Calculated properties

Crystal & Symmetry & System & Method & Remark & Result & expt. \\
\hline
FeP$_{2}$O$_{7}$ & P-1, triclinic & - & r2SCAN+U & - & electrons per atom (filled shells, Fe 3d) 5.6; band centre from the valence band top (filled shells, Fe 3d) -5.93 eV; electrons per atom (filled shells, P 3p) 1.0; band centre from the valence band top (filled shells, P 3p) -5.46 eV; electrons per atom (filled shells, O 2p) 5.0; band centre from the valence band top (filled shells, O 2p) -3.13 eV & - \\
TiTa$_{3}$Mn$_{8}$ & P3m1, trigonal & - & DFT-r2SCAN & - & largest spin moment within a sphere 2.77 μB & - \\
cobalt sulfarsenide (CoAsS) & Pmn2$_{1}$, orthorhombic & F substituting for S (FS), optimal growth conditions for forming the defect & r2SCAN with HSE06 band edges & further charges may be stable & formation energy with Fermi level at valence band top (charge +1) 1.64 eV; formation energy with Fermi level at valence band top (charge 0) 2.43 eV & - \\
lenaite (silver iron sulfide) & - & gap: own, wavelength: 589, thickness: 500 & r2SCAN with independent particles and r2SCAN's gap, where absorption reaches 1 per μm & by direct transitions alone, 0.36 eV above the indirect gap & photon energy at which absorption reaches 1 per μm 1.13 eV & - \\
LaYMn4Ge4 & P4/mmm & (001) surface, ending in half a plane of La over Ge & DFT-r2SCAN & - & work function 2.4 eV & - \\
Fe$_{3}$Pd$_{12}$Ga & P4/mmm, tetragonal & - & DFT-r2SCAN & - & field gradient Vzz (Ga) -0.13 ×10²¹ V/m²; field gradient's asymmetry (Ga) 0.00; quadrupole coupling size (Ga) 0.552 MHz; highest NQR line (Ga) 0.276 MHz & - \\
Al$_{3}$PAs$_{2}$ & I-4m2, tetragonal & ε$_{biax}$ = +1.6% in the (110) plane & rSCAN & - & theoretical band gap 1.6 eV & - \\
NdPtAl$_{3}$ & I4mm, tetragonal & - & DFT-PBEsol & - & energy of formation -0.8 eV per atom & - \\
Al$_{x}$Mn$_{1-x}$As (x = 0.633) & F-43m, cubic & statistically disordered mixed crystal & DFT-r2SCAN & - & mean nearest neighbour distances (Al–As) 2.46 Å; mean nearest neighbour distances (Mn–As) 2.48 Å & - \\
YbCuW$_{2}$O$_{8}$ & P2/c, monoclinic & - & DFT-r2SCAN & - & electrons per atom (filled shells, Yb 5d) 1.0; band centre from the Fermi level (filled shells, Yb 5d) -5.53 eV; electrons per atom (filled shells, Yb 4f) 13.3; band centre from the Fermi level (filled shells, Yb 4f) -1.46 eV; electrons per atom (filled shells, Cu 3d) 9.5; band centre from the Fermi level (filled shells, Cu 3d) -1.32 eV & - \\
CoGa$_{4}$ & Im-3m, cubic & (100) face, top layer a half-occupied layer of Co, then 4 Ga & DFT-r2SCAN & - & outer atoms move out from slab middle (Co) -0.44 Å & - \\
Ti$_{3}$TaC & C2/m, monoclinic & - & r2SCAN+DMFT at 600 K with a fixed double counting & - & magnetic ions' share of the states at the poorer edge of the gap by DMFT, taken as 0 if there is no gap or a wide band sets it 0.00 % & - \\
palladosilicide (palladium silicide) & - & isolated Zn impurity & DFT-r2SCAN & it replaces Si & heat of solution at saturation -0.02 eV; change of volume 2.4 Å³ per solute atom & - \\
La$_{2}$SnSe$_{5}$ & Pbam, orthorhombic & - & r2SCAN+rVV10 & - & shear modulus 33.1 GPa; Young's modulus 85.9 GPa; Poisson ratio 0.30; density 6.44 g/cm³; hydrostatic bulk modulus 69.6 GPa; universal anisotropy index 0.36 & La2SnSe5 (tetragonal): density = 6.23 g/cm³ \\
Mg2Pb3S5 & R-3m & -2% uniaxial strain along [1-100] & DFT-PBEsol & - & lowest optical phonon at the zone centre (negative if imaginary) 39.01 cm⁻¹ & - \\
Y$_{2}$AgAu$_{3}$Ga$_{4}$ & P-4m2, tetragonal & - & DFT-r2SCAN & - & electrons per atom (filled shells, Y 4d) 2.0; band centre from the Fermi level (filled shells, Y 4d) -2.34 eV; electrons per atom (filled shells, Ag 4d) 9.7; band centre from the Fermi level (filled shells, Ag 4d) -5.32 eV; electrons per atom (filled shells, Au 5d) 9.5; band centre from the Fermi level (filled shells, Au 5d) -5.43 eV & - \\
HfZr3SeTe7 & Pm & Bi substituting for Te (site 5 of 7), 1 in 14 & r2SCAN+D3(BJ) & - & density of states within about 0.4 eV of the Fermi level 0.274 states/eV per atom & - \\
Zr6RuOs2 & I4/mmm & - & Meep, on r2SCAN & - & wire-grid extinction ratio at 365 nm 38.0 dB; wire-grid transmittance at 365 nm 65 % & - \\
Rb$_{4}$ZnSi$_{2}$O$_{7}$ & P-1, triclinic & - & DFT-HSE06 & - & theoretical band gap 4.2 eV & - \\
LaYO3 & Ibca & - & GW (G0W0@r2SCAN) & - & theoretical band gap 5.7 eV & - \\
AuZn$_{5}$ & Amm2, orthorhombic & - & DFT-r2SCAN & - & density 9.870 g/cm³; mean distance to the nearest neighbour 2.667 Å; lattice constant a 4.268 Å; lattice constant b 2.867 Å; lattice constant c 14.40 Å; shortest distance from Au to another atom 2.695 Å & - \\
Ti$_{6}$Al$_{2}$N & P-3m1, trigonal & - & DFT-r2SCAN & - & elastic constant (C11) 228 GPa; elastic constant (C12) 110 GPa; elastic constant (C13) 66.8 GPa; elastic constant (C33) 282 GPa; elastic constant (C44) 80.6 GPa; elastic constant (C14) -14.2 GPa & - \\
La$_{8}$BiSb$_{5}$ & I-4, tetragonal & - & r2SCAN+rVV10 & - & nearest neighbours (La–Sb) 3.21 Å; nearest neighbours (La–Bi) 3.28 Å & - \\
Pb$_{2}$Cu$_{10}$O$_{4}$(SeO$_{3}$)$_{4}$Cl$_{7}$ & Cm, monoclinic & - & r2SCAN+U+rVV10 & - & mean field temperature 127 K; Curie Weiss temperature -48 K; magnon bandwidth 63 meV & - \\